DFT results

According to r²SCAN with HSE06 band edges, the Co$_3$Cd/amorphous ZrO$_2$ interface (remark: a learned potential made the glass; doubtful) has an E$_F$ − E$_v$ at the interface of 3.88 eV.
At the r²SCAN with HSE06 band edges level, largely disordered Ni3Sr on amorphous Al2O3 with 7 O/nm² between them (remark: a learned potential made the glass; doubtful) shows an E$_F$ − E$_v$ at the interface of 4.668 eV.
According to r²SCAN with hybrid band edges, the amorphous Si$_{0.7}$Ca$_{0.3}$O$_{1.7}$/4H-SiC interface (remark: a learned potential made the glass) has a hole barrier height of 2.509 eV.
At the r²SCAN with HSE06 band edges level, the Ti$_3$Ta/amorphous HfSiO$_4$ interface (remark: a learned potential made the glass; doubtful) shows an E$_F$ − E$_v$ at the interface of 4.625 eV.
According to r²SCAN with HSE06 band edges, the In/amorphous ZrO$_2$ interface (remark: a learned potential made the glass; doubtful) has an E$_F$ − E$_v$ at the interface of 3.90 eV.
According to r²SCAN with HSE06 band edges, the Sn$_3$Y/amorphous SiO$_2$ interface (remark: a learned potential made the glass; doubtful) has an E$_F$ − E$_v$ at the interface of 5.361 eV.
At the r²SCAN with HSE06 band edges level, the crystalline Nb$_3$TaC$_4$/amorphous HfSiO$_4$ interface, with 7 O/nm² at the interface (remark: a learned potential made the glass; doubtful) shows an E$_F$ − E$_v$ at the interface of 4.164 eV.
According to r²SCAN with HSE06 band edges, the Pt$_3$Pd/amorphous SiO$_2$ interface (remark: a learned potential made the glass; doubtful) has an E$_F$ − E$_v$ at the interface of 4.20 eV.
According to r²SCAN with HSE06 band edges, crystalline ZrN on amorphous HfSiO4 with 7 O/nm² between them (remark: a learned potential made the glass; doubtful) has an E$_F$ − E$_v$ at the interface of 4.016 eV.
According to r²SCAN with HSE06 band edges, the crystalline Ti$_3$ZrN$_4$/amorphous HfO$_2$ interface (remark: a learned potential made the glass; doubtful) has an E$_F$ − E$_v$ at the interface of 4.502 eV.
At the r²SCAN with HSE06 band edges level, the BeMn/amorphous SiO$_2$ interface (remark: a learned potential made the glass; doubtful) shows an E$_F$ − E$_v$ at the interface of 5.253 eV.
According to r²SCAN with hybrid band edges, amorphous Y0.9Hf0.1O1.13N0.28 on GaN (remark: a learned potential made the glass) has a hole barrier height of -0.392 eV.